compound; symmetry; system; functional; VBM depth below vacuum [eV]
magnesium gallium vanadium nitride Mg2GaVN4; Pmn2_1; (110) surface, Ga-terminated, with N beneath, from the bulk band edges; hybrid DFT (HSE06); 5.54
gallium sulfide GaS2; P-1; (010) surface, S-terminated, with S and 2 Ga beneath, from the bulk band edges; r2SCAN+rVV10; 5.38